Simulation summary

Ba4In3GaBi4 (P3m1) | LDA (remark: doubtful: it includes the strain energy of another functional's geometry) | mixing enthalpy with respect to P3m1 BaGaBi and P3m1 BaInBi: 3.040 meV per atom